DFT results

Q: What does r2SCAN shifted to the HSE06 gap give for SrTa2O6 (strontium metatantalate) in No. 162?
A: The refractive index at long wavelengths is 1.93, the electronic permittivity is 3.74, the refractive index at 589 nm is 1.97, the birefringence at long wavelengths is 0.102, the birefringence at 589 nm is 0.110 and the Abbe number is 38.

Q: What does PET-MAD-S 1.6 (machine-learned potential) give for InZn2N in No. 194?
A: The lowest optical phonon at the zone centre (negative if imaginary) is -43.44 cm⁻¹.

Q: What does r2SCAN+rVV10 give for lead sulfide (100) [Fm-3m] on top of ErAuSn(100) [F-43m]?
A: The work of separation is 0.78 J/m² and the shortest distance across is 2.60 Å.

Q: What does r2SCAN+U give for Cu2Cr2O7 (copper(I) dichromate) in No. 43?
A: The mean Bader basin volume (Cu) is 10.3 Å³, the mean Bader basin volume (Cr) is 7.5 Å³ and the mean Bader basin volume (O) is 14.2 Å³.